First-principles data

1. ZrTiMn4 intermetallic [#12]: DFT (r2SCAN) unit cell volume 370.6 Å³, number of formula units Z 4
2. CoAg6 intermetallic [#166]: DFT (r2SCAN) unit-cell volume (hexagonal axes, Z = 3) 352.2 Å³